Simulation summary

SrIn4Bi2 (C2/m) by DFT-HSE06 → cell volume V 418.8 Å³, number of formula units Z 2, volume per atom 29.92 Å³
monoclinic HfVO4 (P2_1) by DFT-PBE → cell volume V (Z = 2) 136.7 Å³
monoclinic YTiNb (P2_1/m) by DFT-r2SCAN → cell volume V 1092 Å³, number of formula units Z 16
SrPb4Se4S (Immm) by DFT-HSE06 → cell volume V (20 atoms) 581.4 Å³
tetragonal Cr4MnRh15 (P4/mmm) by DFT-r2SCAN → cell volume V 272.2 Å³, number of atoms in the cell 20
SnGe3Te4 (R3m) by r²SCAN+rVV10 → cell volume V (hexagonal axes) 691.4 Å³, number of formula units Z 3
Sr2TeS (P4/mmm) by PET-OMAD-S (machine-learned potential) → cell volume V 126.3 Å³, number of formula units Z 1
1T-SnSe2 (P-3m1) by r²SCAN+D3(BJ) → cell volume V (3 atoms) 78.89 Å³
monoclinic Sn2GeSi (Pm) by GFN1-xTB (tight binding) → cell volume V 333.8 Å³, number of atoms in the cell 12
monoclinic CuZr (Cm) by SevenNet-l3i5 (machine-learned potential) → cell volume V (Z = 8) 282.1 Å³
hexagonal WN (P-6m2) by DFT (LDA) → cell volume V 19.86 Å³, number of atoms in the cell 2
monoclinic GdS2 (P2_1/c) by DFT-r2SCAN → cell volume V 248.9 Å³, number of formula units Z 4, volume per atom 20.74 Å³
rhombohedral Ge4SnSe3Te2 (R3m) by PET-OMAD-S (machine-learned potential) → cell volume V (hexagonal axes) 731.4 Å³, number of formula units Z 3
cubic Co2Si (Fm-3m) by r²SCAN-L → cell volume V 144.1 Å³, number of atoms in the cell 12
tetragonal K3Re2OBr10 (I4/mmm) by MACE-MPA-0 (machine-learned potential) → cell volume V (Z = 2) 1069 Å³
trigonal NaInW2O8 (P-3m1) by PET-OMat-S (machine-learned potential) → cell volume V (Z = 1) 204.8 Å³
YbSnTeO6 (P312) by DFT-r2SCAN → cell volume V 121.0 Å³, number of atoms in the cell 9
hexagonal Al(CO3)F (P-62c) by DFT-HSE06 → cell volume V (Z = 2) 150.4 Å³
WAl5 (R32) by DFT-HSE06 → cell volume V (hexagonal axes) 273.5 Å³, number of atoms in the cell 18
BaAcON (Pca21) by r²SCAN+rVV10 → cell volume V (16 atoms) 390.7 Å³
rhombohedral IrRhNi2Al4 (R-3m) by AM05 → cell volume V (hexagonal axes) 303.0 Å³, number of atoms in the cell 24
2H-CuInO2 (P6_3/mmc) by DFT-r2SCAN → cell volume V 109.4 Å³, number of formula units Z 2
rhombohedral CaZn3O4 (R3m) by DFT-r2SCAN → cell volume V (hexagonal axes, Z = 3) 313.5 Å³
orthorhombic GaBNP (Pmm2) by rev-vdW-DF2 → cell volume V (Z = 2) 131.7 Å³, volume per atom 16.46 Å³
tetragonal BaAu2S2 (I4/mmm) by DFT-PBEsol → cell volume V (Z = 2) 213.4 Å³
ZnBi2 (P-3m1) by PET-OMat-S (machine-learned potential) (remark: doubtful: it relaxed to a cell whose proportions differ from the given one's by over 8%) → cell volume V 85.84 Å³, number of atoms in the cell 3
monoclinic Th2PN2 (C2/m) by DFT-r2SCAN → cell volume V 424.8 Å³, number of formula units Z 4
In4N2PAs (P3m1) by DFT-PBEsol → cell volume V (8 atoms) 164.7 Å³, volume per atom 20.59 Å³
cubic Zr6AgSn (Pm-3) by DFT-r2SCAN → cell volume V (8 atoms) 174.4 Å³
rhombohedral Lu2Mo3O12 (R32) by DFT-PBE → cell volume V (hexagonal axes, 51 atoms) 1087 Å³
tetragonal MnIr2Al3 (P4/mmm) by SevenNet-l3i5 (machine-learned potential) → cell volume V 81.21 Å³, number of atoms in the cell 6
tetragonal Ru6CoNi3 (P4mm) by DFT-PBEsol → cell volume V 122.1 Å³, number of formula units Z 1, volume per atom 12.21 Å³